Calculated properties

* Fe6Be27B4 (space group R-3m): DFT (r2SCAN) (remark: the magnetic order is undecided) largest atomic moment 2.45 μB, magnetisation 0.29 T, size of the spin polarisation at Fermi level 45 %, lead of parallel spins over the best other order 0.0 meV per magnetic atom
* Fe2Co3Ba3O12 (space group Ia-3d): r2SCAN+U largest atomic moment 3.90 μB, magnetisation 0.21 T, lead of parallel spins over the best other order -320 meV per magnetic atom
* Fe3CuO5 (space group P-62m): r2SCAN+U largest atomic moment 3.73 μB, magnetisation 0.00 T
* VBi2O4 (space group P21/c): r2SCAN+U+rVV10 (remark: the magnetic order is undecided) largest atomic moment 1.44 μB, magnetisation 0.16 T, size of the spin polarisation at Fermi level 81 %, lead of parallel spins over the best other order 0.0 meV per magnetic atom
* Er3Fe2C3 (space group Pnma): DFT (r2SCAN) (remark: 4f moments left out) largest atomic moment 1.95 μB, magnetisation 0.00 T, size of the spin polarisation at Fermi level 0.00 %
* Ni2ZrRuCl12 (space group P2/c): r2SCAN+U+rVV10 (remark: the magnetic order is undecided) largest atomic moment 1.66 μB, magnetisation 0.06 T, lead of parallel spins over the best other order -10 meV per magnetic atom
* Pd2Fe3 (space group I4/mmm): DFT (r2SCAN) largest atomic moment 3.27 μB, magnetisation 1.72 T, size of the spin polarisation at Fermi level 56 %, lead of parallel spins over the best other order 54 meV per magnetic atom
* NbCl3 (space group Amm2): r2SCAN+rVV10 (remark: the magnetic order is undecided) largest atomic moment 0.72 μB, magnetisation 0.00 T
* Co2Si (space group Pnma): revTPSS (remark: the magnetic order is undecided) largest atomic moment 0.54 μB, magnetisation 0.28 T, size of the spin polarisation at Fermi level 9 %, lead of parallel spins over the best other order 5 meV per magnetic atom
* La8Co3 (space group R-3): DFT (r2SCAN) (remark: the magnetic order is undecided) largest atomic moment 0.15 μB, magnetisation 0.02 T, size of the spin polarisation at Fermi level 1 %, lead of parallel spins over the best other order 1 meV per magnetic atom
* Co3Os4 (space group R-3m): DFT (r2SCAN) largest atomic moment 2.12 μB, magnetisation 0.00 T, size of the spin polarisation at Fermi level 0.00 %, lead of parallel spins over the best other order -5 meV per magnetic atom
* Mn6Fe4Ge5Si (space group P1): DFT (r2SCAN) largest atomic moment 3.41 μB, magnetisation 1.53 T, size of the spin polarisation at Fermi level 30 %, lead of parallel spins over the best other order 12 meV per magnetic atom
* Mn8V7Si (space group R3m): DFT (r2SCAN) largest atomic moment 3.54 μB, magnetisation 0.01 T, size of the spin polarisation at Fermi level 24 %
* PbCuCrS3 (space group Cmcm): r2SCAN+rVV10 largest atomic moment 2.84 μB, magnetisation 0.32 T, lead of parallel spins over the best other order 3 meV per magnetic atom
* double perovskite WCrCa2O6: hybrid DFT (HSE06) (remark: the magnetic order is undecided) largest atomic moment 2.36 μB, magnetisation 0.21 T
* TaCr3Ag2S8 (space group R-3m): DFT (r2SCAN) largest atomic moment 2.79 μB, magnetisation 0.00 T, lead of parallel spins over the best other order -3 meV per magnetic atom
* Fe3Sc2Si5 (space group P4/mnc): DFT (r2SCAN) (remark: the magnetic order is undecided) largest atomic moment 0.43 μB, magnetisation 0.00 T, size of the spin polarisation at Fermi level 0.00 %, lead of parallel spins over the best other order -4 meV per magnetic atom
* CrSO4F (space group C2/c): hybrid DFT (HSE06) largest atomic moment 2.41 μB, magnetisation 0.00 T, lead of parallel spins over the best other order -5 meV per magnetic atom
* Ga2CoFe5 (space group P-4m2): DFT (r2SCAN) largest atomic moment 2.74 μB, magnetisation 1.72 T, size of the spin polarisation at Fermi level 48 %, lead of parallel spins over the best other order 89 meV per magnetic atom
* FeCu6SbO8 (space group C2/m): r2SCAN+U largest atomic moment 4.00 μB, magnetisation 0.00 T, lead of parallel spins over the best other order -5 meV per magnetic atom
* CuPd4 (space group I4/m): DFT (r2SCAN) largest atomic moment 0.31 μB, magnetisation 0.20 T, size of the spin polarisation at Fermi level 59 %, lead of parallel spins over the best other order 8 meV per magnetic atom
* NiFeB2 (space group I41md): DFT (r2SCAN) largest atomic moment 2.03 μB, magnetisation 0.00 T, size of the spin polarisation at Fermi level 0.00 %, lead of parallel spins over the best other order -59 meV per magnetic atom
* CoBaN (space group Pnma): DFT (r2SCAN) largest atomic moment 1.54 μB, magnetisation 0.00 T
* CoPt3 (space group Pm-3m): DFT (r2SCAN) largest atomic moment 2.30 μB, magnetisation 0.62 T, size of the spin polarisation at Fermi level 8 %, lead of parallel spins over the best other order 50 meV per magnetic atom [experimental value: ordered moment = 1.64 μB (Cu3Au type, for Co, atomically ordered), saturation magnetisation = 0.377 T]